{"formula": "Tm2BaS4", "sg": "Pnma, orthorhombic", "case": "absolute temperature 300 K", "xc": "r2SCAN+rVV10", "size of cubic forces relative to harmonic forces in per cent for classical thermal motion": 18, "Γ_4ph as a percentage of Γ_total for heat-carrying phonons": 4, "percentage contribution of tunneling to thermal conductivity": 4}
{"formula": "Sc2Te", "sg": "Pnma", "case": "at 300 K", "xc": "r²SCAN", "size of cubic forces relative to harmonic forces in per cent for classical thermal motion": 18, "Γ_4ph as a percentage of Γ_total for heat-carrying phonons": 5, "percentage contribution of tunneling to thermal conductivity": 10}